DFT results

At the r²SCAN+rVV10 level, TiTeSe4 [P2/m] shows an electric field gradient (EFG) V_zz at titanium nuclei of -1.51 ×10²¹ V/m², a η of the EFG at Ti of 0.37, a magnitude of the Ti quadrupole coupling constant of 9.01 MHz, a highest pure quadrupole resonance frequency of titanium of 1.90 MHz, an electric field gradient (EFG) V_zz at tellurium nuclei of 7.12 ×10²¹ V/m² and a η of the EFG at Te of 0.02.
At the r2SCAN level, Mn3Ni4Ga [#139] shows an electric field gradient (EFG) V_zz at nickel nuclei of -2.64 ×10²¹ V/m², a η of the EFG at Ni of 0.47, a magnitude of the Ni quadrupole coupling constant of 10.4 MHz, a highest pure quadrupole resonance frequency of nickel of 5.37 MHz, an electric field gradient (EFG) V_zz at gallium nuclei of 1.12 ×10²¹ V/m² and a η of the EFG at Ga of 0.00.
According to r2SCAN, La3In3AlGe2 [#189] has an electric field gradient (EFG) V_zz at lanthanum nuclei of 7.07 ×10²¹ V/m², a η of the EFG at La of 0.18, a magnitude of the La quadrupole coupling constant of 35.2 MHz, a highest pure quadrupole resonance frequency of lanthanum of 7.52 MHz, an electric field gradient (EFG) V_zz at indium nuclei of -5.22 ×10²¹ V/m² and a η of the EFG at In of 0.12.
At the r2SCAN level, Na2USiO6 [#84] shows an electric field gradient (EFG) V_zz at uranium nuclei of 90.1 ×10²¹ V/m², a η of the EFG at U of 0.68, an electric field gradient (EFG) V_zz at silicon nuclei of 1.29 ×10²¹ V/m² and a η of the EFG at Si of 0.00.
At the r2SCAN level, YRh5InAs2 [#123] shows an electric field gradient (EFG) V_zz at arsenic nuclei of 11.9 ×10²¹ V/m², a η of the EFG at As of 0.00, a magnitude of the As quadrupole coupling constant of 89.5 MHz and a highest pure quadrupole resonance frequency of arsenic of 44.8 MHz.
At the r²SCAN+rVV10 level, Bi2Sn6Se9 [#63] shows an electric field gradient (EFG) V_zz at bismuth nuclei of -3.78 ×10²¹ V/m², a η of the EFG at Bi of 0.07, a magnitude of the Bi quadrupole coupling constant of 38.5 MHz and a highest pure quadrupole resonance frequency of bismuth of 6.42 MHz.
At the r2SCAN level, Sr2SnSe3F2 [Pnma] shows an electric field gradient (EFG) V_zz at strontium nuclei of 3.65 ×10²¹ V/m², a η of the EFG at Sr of 0.11, a magnitude of the Sr quadrupole coupling constant of 26.9 MHz, a highest pure quadrupole resonance frequency of strontium of 4.48 MHz, an electric field gradient (EFG) V_zz at tin nuclei of -13.3 ×10²¹ V/m² and a η of the EFG at Sn of 0.42.
At the r²SCAN+U level, Cu2NiMn3(PO4)6 [#1] shows an electric field gradient (EFG) V_zz at nickel nuclei of -1.47 ×10²¹ V/m², a η of the EFG at Ni of 0.86, a magnitude of the Ni quadrupole coupling constant of 5.77 MHz and a highest pure quadrupole resonance frequency of nickel of 3.22 MHz.